{"compound": "hexagonal indium copper aluminum germanide In3CuAl3Ge2", "space_group": "P-62m, no. 189", "method": "r²SCAN", "conventional cell volume [Å³]": 173.4, "number of formula units Z": 1}
{"compound": "monoclinic Bi6Sb4SeS", "space_group": "C2/m, no. 12", "method": "HSE06", "conventional cell volume [Å³]": 717.4, "number of atoms in the cell": 24, "volume per atom [Å³]": 29.89}
{"compound": "Ta2CSeS", "space_group": "Cm", "method": "r2SCAN+D3(BJ)", "conventional cell volume [Å³]": 164.8, "number of atoms in the cell": 10, "volume per atom [Å³]": 16.48}
{"compound": "CSe2", "space_group": "Cmce", "method": "rVV10", "conventional cell volume (12 atoms) [Å³]": 333.3}
{"compound": "rock-salt InN", "method": "r2SCAN+D3(BJ)", "conventional cell volume (8 atoms) [Å³]": 99.77}
{"compound": "CdNi2F7", "space_group": "C2/c", "method": "r2SCAN+U", "conventional cell volume [Å³]": 534.8, "number of atoms in the cell": 40, "volume per atom [Å³]": 13.37}
{"compound": "C14 YOs2", "method": "PBEsol", "conventional cell volume (Z = 4) [Å³]": 210.5, "volume per atom [Å³]": 17.54}
{"compound": "tetragonal Ta-Nb-Co compound TaNbCo6", "space_group": "P4/mmm, no. 123", "method": "LDA", "conventional cell volume [Å³]": 90.47, "number of formula units Z": 1, "volume per atom [Å³]": 11.31}
{"compound": "monoclinic scandium gallium oxide ScGa3O6", "space_group": "Cm, no. 8", "method": "PBEsol", "remark": "doubtful", "conventional cell volume (20 atoms) [Å³]": 211.8}
{"compound": "rhombohedral indium telluride InTe", "space_group": "R3m, no. 160", "method": "r2SCAN+D3(BJ)", "conventional cell volume (hexagonal axes) [Å³]": 431.7, "number of formula units Z": 6}
{"compound": "MgIrAl2", "space_group": "Cmcm", "method": "r²SCAN", "conventional cell volume [Å³]": 271.4, "number of formula units Z": 4, "volume per atom [Å³]": 16.96}
{"compound": "orthorhombic V-W-Ir-Pt compound VWIrPt", "space_group": "Pmmm, no. 47", "method": "MS0", "conventional cell volume [Å³]": 56.54, "number of formula units Z": 1}
{"compound": "K2HgGeO4", "space_group": "I-4", "method": "r²SCAN", "conventional cell volume [Å³]": 267.7, "number of formula units Z": 2}
{"compound": "tetragonal BeNH", "space_group": "P4/nmm, no. 129", "method": "rev-vdW-DF2", "conventional cell volume [Å³]": 43.26, "number of formula units Z": 2}
{"compound": "monoclinic calcium gallium silicide Ca2Ga3Si", "space_group": "Cm, no. 8", "method": "PBEsol", "conventional cell volume (Z = 2) [Å³]": 242.2}
{"compound": "monoclinic barium tantalum niobium oxide BaTaNbO6", "space_group": "Cm, no. 8", "method": "LDA", "conventional cell volume [Å³]": 273.5, "number of atoms in the cell": 18, "volume per atom [Å³]": 15.19}
{"compound": "cubic K2SeBr6", "space_group": "Fm-3m, no. 225", "method": "LDA", "conventional cell volume [Å³]": 1028, "number of atoms in the cell": 36, "volume per atom [Å³]": 28.56}
{"compound": "TlIn5S6", "space_group": "P21/m", "method": "r2SCAN+rVV10", "conventional cell volume (24 atoms) [Å³]": 601.4}
{"compound": "orthorhombic Pr-Ir-Pt compound PrIrPt", "space_group": "Imma, no. 74", "method": "r²SCAN", "conventional cell volume [Å³]": 227.3, "number of formula units Z": 4}
{"compound": "trigonal HfTaCN", "space_group": "P3m1, no. 156", "method": "PW91", "conventional cell volume (4 atoms) [Å³]": 46.12}
{"compound": "tetragonal cadmium gallium aluminum telluride CdGaAlTe4", "space_group": "I-4, no. 82", "method": "r2SCAN+rVV10", "conventional cell volume [Å³]": 446.2, "number of formula units Z": 2}
{"compound": "orthorhombic ruthenium tungsten oxide Ru3WO8", "space_group": "Immm, no. 71", "method": "HSE06", "conventional cell volume [Å³]": 255.0, "number of formula units Z": 2}
{"compound": "trigonal Sn2VTe3S2Se", "space_group": "P3m1, no. 156", "method": "PBE+D3(BJ)", "conventional cell volume (Z = 1) [Å³]": 223.6}
{"compound": "tetragonal Tc2Al2GeSi", "space_group": "P4mm, no. 99", "method": "r²SCAN", "conventional cell volume [Å³]": 82.38, "number of atoms in the cell": 6}